{"formula": "LiY2NCl2", "sg": "No. 164", "xc": "r2SCAN+D4", "second-highest principal plasma energy divided by the highest": 1, "solar absorptance α_s (flat surface) [%]": 55}
{"formula": "Sc5Si3N", "sg": "P63/mcm", "xc": "r2SCAN", "remark": "only rough, in a semimetal", "second-highest principal plasma energy divided by the highest": 1}
{"formula": "Nb2MoC2Cl2", "sg": "No. 166", "xc": "r2SCAN", "second-highest principal plasma energy divided by the highest": 1, "solar absorptance α_s (flat surface) [%]": 52, "luminous transmittance in daylight (10 nm film) [%]": 34, "quasi-static Q_LSPR (−ε_1/ε_2) at 633 nm": 0.00, "R at 633 nm [%]": 40, "difference in reflectivity between polarization directions at a wavelength of 633 nm [points]": 15}
{"formula": "Ta2C", "sg": "No. 58", "xc": "r2SCAN", "second-highest principal plasma energy divided by the highest": 1, "solar absorptance α_s (flat surface) [%]": 47, "luminous transmittance in daylight (10 nm film) [%]": 25, "quasi-static Q_LSPR (−ε_1/ε_2) at 633 nm": 0.00, "R at 633 nm [%]": 50, "difference in reflectivity between polarization directions at a wavelength of 633 nm [points]": 5}